Simulation summary

1. SnSc<sub>3</sub>O (P4/mbm): Eliashberg theory (on r2SCAN's linear response, with PBEsol's spin-orbit correction) Sommerfeld coefficient γ in r2SCAN, with any correction for spin-orbit coupling 9.24 mJ/(mol K²), superconducting temperature by anisotropic Eliashberg theory in r2SCAN, with any correction for spin-orbit coupling 0.1 K, electron-phonon coupling λ 0.34, superconducting temperature by isotropic Eliashberg theory in r2SCAN, with any correction for spin-orbit coupling 0.0 K, product of λ and the phonons' mean square energy in r2SCAN, with any correction for spin-orbit coupling 225 meV², logarithmic mean energy of the phonons that couple in r2SCAN, with any correction for spin-orbit coupling 20.4 meV
2. NaAgAs (Imm2): r2SCAN with the coupling to phonons Sommerfeld coefficient γ in r2SCAN, with any correction for spin-orbit coupling 1.74 mJ/(mol K²)